AgRbBr$_2$ (No. 166); r2SCAN+SOC; unit cell volume (hexagonal axes, Z = 3): 375.3 Å³; volume per atom: 31.28 Å³
Pd$_2$Ni$_3$ (No. 166); r²SCAN; unit-cell volume (hexagonal axes, 15 atoms): 189.6 Å³